Q: What does r²SCAN give for hexagonal Sm₃MnAlS₇ [#173] (T/K = 300)?
A: The size of cubic forces relative to harmonic forces in per cent for classical thermal motion is 18, the percentage of the inverse lifetime of heat-carrying phonons due to four-phonon collisions is 4 and the coherence contribution to lattice thermal conductivity in percent is 12.

Q: What does r²SCAN give for hexagonal WC [P-6m2] (at 600 K)?
A: The size of cubic forces relative to harmonic forces in per cent for classical thermal motion is 12, the percentage of the inverse lifetime of heat-carrying phonons due to four-phonon collisions is 15 and the coherence contribution to lattice thermal conductivity in percent is 0.00.

Task: estimate the r²SCAN+U result for VO(SeO3) [P21/c] (at 300 K).
Answer: size of cubic forces relative to harmonic forces in per cent for classical thermal motion 15, percentage of the inverse lifetime of heat-carrying phonons due to four-phonon collisions 13 and coherence contribution to lattice thermal conductivity in percent 11

Task: estimate the r²SCAN result for SrGeN2 [C2/c] (at 300 K).
Answer: size of cubic forces relative to harmonic forces in per cent for classical thermal motion 14, percentage of the inverse lifetime of heat-carrying phonons due to four-phonon collisions 17 and coherence contribution to lattice thermal conductivity in percent 13